Calculated properties

Calculations on a fluorine-on-selenium substitution in La₃ZnGaSe₇ [P6₃, hexagonal] (6c position, (x, y, z) = (0.09, 0.57, 0.73), growth chemical potentials minimizing the defect's E_form) with r2SCAN+rVV10 with HSE06 band edges yield a formation energy with Fermi level at valence band top (charge +1) of 0.31 eV, a formation energy with Fermi level at valence band top (charge 0) of 2.23 eV and a formation energy with Fermi level at valence band top (charge -1) of 3.35 eV.
Calculations on SrPtSn2Ge [I4mm] with r2SCAN meta-GGA yield an interband ε2 (0.5 eV) of 48, an interband ε2 (0.75 eV) of 50, an interband ε2 (1 eV) of 38, an interband ε2 (1.25 eV) of 25, an interband ε2 (1.5 eV) of 18 and an interband ε2 (2 eV) of 23.
With r2SCAN meta-GGA, we obtain for strontium pyrovanadate [C2/m, monoclinic] a nearest neighbours (V–O) of 1.68 Å and a nearest neighbours (Sr–O) of 2.50 Å.
With r2SCAN meta-GGA, we obtain for neodymium tantalate [P2₁/c, monoclinic] (remark: 4f levels left out) an energy above hull of 17 meV/atom, a density of 8.13 g/cm³ and a formation energy with spin-orbit coupling of -3.462 eV/atom.
With r2SCAN+rVV10, we obtain for MnGaAlSe₄ [I4̄, tetragonal] a mean phonon frequency (Mn) of 164 cm-1, a mean phonon frequency (Ga) of 176 cm-1, a mean phonon frequency (Al) of 313 cm-1 and a mean phonon frequency (Se) of 148 cm-1.
With r2SCAN meta-GGA, we obtain for DyNiGa2 [Cmcm] a width of hyperbolic range of 0.00 eV and a mean interband ε2 from 800 to 2500 nm of 27.
Calculations on PO2 [Im-3] with TASK yield a calculated smallest direct gap of 4.181 eV.
With HSE06 hybrid DFT, we obtain for SmTiO₃ [Pnma, orthorhombic] (remark: 4f levels left out) a calculated band gap of 2.03 eV.
With r2SCAN meta-GGA, we obtain for Ir₃ZnIn₂ [P4/mmm, tetragonal] an interband ε2 (0.5 eV) of 33, an interband ε2 (0.75 eV) of 23, an interband ε2 (1 eV) of 22, an interband ε2 (1.25 eV) of 22, an interband ε2 (1.5 eV) of 21 and an interband ε2 (2 eV) of 19.
With r2SCAN shifted to the HSE06 gap, we obtain for K₅AlW₆O₂₂ [C2, monoclinic] a refractive index at 589 nm (along a) of 1.88, a refractive index at 589 nm (perpendicular to the ab plane) of 1.91 and a refractive index at 589 nm (along b) of 1.92.
With r2SCAN+U, we obtain for Ba₅Cr₃O₁₂F [P6₃, hexagonal] an effective density of valence states at 300 K of 1.1e+21 per cm³, a distance to the next valence band of its spin of 0.00 eV and a distance to the valence top of the other spin of 2.42 eV.
Calculations on trigonal Sc₂C(0001) grown on cubic CdSe(110) with r2SCAN+rVV10 (remark: this method failed a lab check: work of separation) yield a work of separation of 2.24 J/m².